Computed values

Within SevenNet-l3i5 (machine-learned potential), WSb<sub>2</sub> (tungsten antimonide) in I4/mcm is found to have an atomic volume of 21.4 Å3/atom.

Within r²SCAN+U, CaMnO2 in R-3m is found to have an average Bader charge of Ca of 1.51 e, an average Bader charge of Mn of 1.47 e and an average Bader charge of O of -1.49 e.

Within r2SCAN, RuPt<sub>6</sub>Zn intermetallic in P4/mmm is found to have a bandwidth of spin-wave excitations of 777 meV.

Within r²SCAN+rVV10, SrGa<sub>4</sub>O<sub>7</sub>(100) (C2/c)/Si(110) (Fd-3m), coincidence cell 2 is found to have a work of separation per unit area of 2.35 J/m², a minimum atom–atom distance between film and substrate of 1.66 Å and an interface dipole of 0.372 eV.

Within r²SCAN+rVV10, a (410)-oriented surface of ordered Hg<sub>0.5</sub>Cd<sub>0.5</sub>Te in Pnma is found to have a specific surface energy of 0.30 J/m².

InGaVF<sub>6</sub> (indium gallium vanadium fluoride) in P312 (T/K = 300) was studied in r²SCAN+U, where its frequency at which the normalised accumulated lattice thermal conductivity for 100 nm crystallites reaches 50% equals 90 cm^-1 and its frequency at which the normalised accumulated lattice thermal conductivity for 100 nm crystallites reaches 90% equals 262 cm^-1.

Cu2F5 in P-1 was studied in r²SCAN shifted to the HSE06 gap, where its calculated E<sub>onset</sub> − E<sub>g</sub> equals 0.00 eV, its E<sub>onset</sub> (direct absorption, α = 10/μm) equals 0.63 eV, its direct optical absorption coefficient α at λ = 589 nm equals 25 per μm and its η<sub>max</sub> of an ideal 0.5 μm thick solar cell (direct transitions only) equals 19.3 %.

tricopper silicide in I4/mmm was studied in r2SCAN, where its shear modulus G equals 64.7 GPa, its elastic modulus equals 171 GPa, its Poisson's ratio equals 0.32, its density equals 7.82 g cm⁻³, its bulk modulus equals 162 GPa and its A<sub>U</sub> equals 0.57.

Al4NP3 in P3m1 was studied in GFN1-xTB (tight binding), where its bulk modulus K equals 73 GPa.

Within r2SCAN, KTaOBr<sub>4</sub> in C2 is found to have a calculated Kane parameter E<sub>p</sub> for the transition across the lowest direct bandgap of 0.01 eV.

Within r²SCAN+rVV10, Hf3Ru2Ni in P4/mmm is found to have a calculated E<sub>g</sub> of 0.00 eV.

Within r2SCAN, a (11-1)-oriented surface of Tb<sub>6</sub>IrSe<sub>5</sub> (terbium iridium selenide) in C2/m is found to have a WF of 2.81 eV.